Calculated properties

Calculations on PtTlBi (F-43m) with PBEsol yield a conventional cell volume (Z = 4) of 296.4 Å³.

Calculations on Ca2Ni3PdGe2P2 (#5) with r²SCAN yield a unit cell volume of 317.2 Å³ and a number of formula units Z of 2.

With PBEsol, we obtain for HfIrSb (#111) a cell volume V of 252.6 Å³ and a number of atoms in the cell of 12.

With r2SCAN+D3(BJ), we obtain for C3H5NS2 (P-1) a cell volume of 240.6 Å³ and a number of formula units Z of 2.

Calculations on geikielite (MgTiO3) with PBEsol yield a volume of the conventional unit cell (hexagonal axes) of 306.1 Å³ and a number of atoms in the cell of 30.

Calculations on Li3SiSe4 (#2) with r2SCAN+rVV10 yield a cell volume V of 366.1 Å³ and a number of atoms in the cell of 16.

Calculations on PbCd2SeS2 (Cm) with PBEsol yield a cell volume V (Z = 2) of 342.8 Å³ and a volume per atom of 28.57 Å³.

With r²SCAN, we obtain for LiMn2Ge (#129) a cell volume V of 115.8 Å³ and a number of atoms in the cell of 8.

Calculations on MnFe2Co (#65) with PET-OMat-S (machine-learned potential) yield a unit cell volume (Z = 2) of 90.25 Å³.

Calculations on rock salt HfN (#225) with r2SCAN+D3(BJ)-ATM+SOC yield a cell volume V (Z = 4) of 92.04 Å³.

With HSE12, we obtain for CaGa2S2Se2 (#66) a unit cell volume (Z = 4) of 667.9 Å³.

With HSE06, we obtain for VZrTa2Ge2 (#107) a unit cell volume (Z = 2) of 208.7 Å³.

With PET-OMat-S (machine-learned potential), we obtain for Cs2Te (#194) a cell volume of 304.1 Å³ and a number of atoms in the cell of 6.

With SOGGA11, we obtain for Ca4Pt2Pd (#166) a conventional cell volume (hexagonal axes, Z = 3) of 535.0 Å³.

Calculations on RbNaCdSnS4 (#82) with MS0 yield a conventional cell volume of 446.7 Å³, a number of formula units Z of 2 and a volume per atom of 27.92 Å³.

With r²SCAN, we obtain for half-Heusler TiCoAs (F-43m) a volume of the conventional unit cell (12 atoms) of 172.6 Å³.

With PBEsol, we obtain for TiWCo9Cu (#160) a volume of the unit cell (hexagonal axes) of 398.4 Å³, a number of formula units Z of 3 and a volume per atom of 11.07 Å³.

With r²SCAN, we obtain for ZnBe2S3 (#9) a unit-cell volume (24 atoms) of 383.8 Å³ and a volume per atom of 15.99 Å³.

Calculations on zinc blende AlP with r2SCAN+rVV10 yield a cell volume (Z = 4) of 163.4 Å³ and a volume per atom of 20.42 Å³.

With vdW-DF-cx, we obtain for spinel-type K2Zn(CN)4 a cell volume V of 1977 Å³ and a number of formula units Z of 8.

With PBEsol, we obtain for Ta3Nb4VN8 (Cm) a unit cell volume (Z = 2) of 332.6 Å³ and a volume per atom of 10.39 Å³.

Calculations on ordered Hg0.5Cd0.5S0.5Te0.5 (#160) with Stillinger-Weber (force field) yield a volume of the conventional unit cell (hexagonal axes, 12 atoms) of 347.9 Å³ and a volume per atom of 28.99 Å³.

With PBEsol, we obtain for MgHgZnTe3 (#156) a volume of the conventional unit cell (6 atoms) of 152.3 Å³.

With r²SCAN, we obtain for tetragonal Sr2CoOsO6 a unit cell volume (Z = 2) of 242.3 Å³.

With Stillinger-Weber (force field), we obtain for CdZn3S3Se (#160) a unit cell volume (hexagonal axes) of 524.4 Å³, a number of formula units Z of 3 and a volume per atom of 21.85 Å³.

With r²SCAN, we obtain for ordered Hf0.25Ti0.75 (#194) a volume of the unit cell (8 atoms) of 149.2 Å³ and a volume per atom of 18.65 Å³.

With rev-vdW-DF2, we obtain for NbO2(OCN) (#11) a unit cell volume (12 atoms) of 182.0 Å³.

Calculations on VMn5O8 (#12) with PBE+U yield a volume of the unit cell of 677.0 Å³ and a number of atoms in the cell of 56.

Calculations on TiVC (Pnma) with r²SCAN yield a unit cell volume of 142.9 Å³ and a number of formula units Z of 4.

Calculations on Hf5Zr15O37S (#1) with r2SCANh yield a cell volume V (58 atoms) of 713.4 Å³.

Calculations on HIrSSe (#160) with PBEsol yield a unit cell volume (hexagonal axes, 12 atoms) of 213.4 Å³.

With r²SCAN, we obtain for MgSiN2 (#8) a volume of the unit cell (Z = 4) of 170.0 Å³ and a volume per atom of 10.62 Å³.